Crystal, Symmetry, Case, Theory, Remark, Result
Mg2Ag7ZnSb2, "Cmmm, orthorhombic", -, r²SCAN, -, absorptive part of the interband relative permittivity at 0.5 eV 60; absorptive part of the interband relative permittivity at 0.75 eV 45; absorptive part of the interband relative permittivity at 1 eV 37; absorptive part of the interband relative permittivity at 1.25 eV 29; absorptive part of the interband relative permittivity at 1.5 eV 26; absorptive part of the interband relative permittivity at 2 eV 17
oP10-CrB4 (001) on cubic PbS (110), -, -, r2SCAN+rVV10, -, shortest nearest-neighbour distance across the interface 1.91 Å
YMn12C6, R-3m, -, r²SCAN, -, average QTAIM atomic volume of Y 14.8 Å³; average QTAIM atomic volume of Mn 9.9 Å³; average QTAIM atomic volume of C 10.1 Å³
Rb2SeOF4, "Cmcm, orthorhombic", -, r²SCAN, -, atomic volume 18 Å3/atom
Ni3Sn4, C2/m, -, r²SCAN, -, stiffness coefficient c44 68.3 GPa; stiffness coefficient c55 57.0 GPa; stiffness coefficient c66 50.7 GPa; stiffness coefficient c15 -26.1 GPa; stiffness coefficient c25 6.7 GPa; stiffness coefficient c35 -9.1 GPa
La2Pt2In, "P4/mbm, tetragonal", "gallium at the indium position, 1 out of 6", PET-OMat-S (machine-learned potential), -, substitutional energy 0.2 eV
Mo3Co2Si3, Pm, -, r²SCAN, -, lowest antisite pair formation energy -0.29 eV
Ca2MgSb2, "Cmc21, orthorhombic", holes, r2SCAN with spin–orbit coupling, "The undoped crystal's own electrons and holes change the coefficient by 10 μV/K or more up to 10¹⁸ per cm³ at 900 K, and the second set's often at heavier doping and lower temperature too. Those values hang on the gap, and on giving electrons and holes the same relaxation time. r2SCAN usually makes a gap too narrow. HSE06 gives these bands a gap of 0.85 eV", thermopower S with 1e+18 carriers/cm³ at 600 K 471 μV/K; thermopower S with 1e+19 carriers/cm³ at 600 K 280 μV/K; thermopower S with 1e+20 carriers/cm³ at 600 K 128 μV/K; thermopower S with 1e+21 carriers/cm³ at 600 K 47 μV/K